Simulation summary

Calculations on α-quartz GeO2 in P3121 (+1.5% biaxial strain in the (0001) plane) with DFT-HSE06 yield a lowest optical phonon at the zone centre (negative if imaginary) of 112.4 cm⁻¹.
Calculations on NbPtS$_3$Se in P3m1, no. 156 with r²SCAN+rVV10 yield a lowest optical phonon at the zone centre (negative if imaginary) of 30.04 cm⁻¹.
Calculations on MgZnGeS$_4$ in I$\bar{4}$, no. 82 (uniaxial strain ∥ [110]: -2.4%) with DFT-r2SCAN yield a lowest optical phonon at the zone centre (negative if imaginary) of 106.0 cm⁻¹, a mean electronic relative permittivity of 5.069 and a long-wavelength refractive index (mean over directions) of 2.251.
With DFT-PBEsol, we obtain for MoAg2 in R-3m a lowest optical phonon at the zone centre (negative if imaginary) of 66.32 cm⁻¹.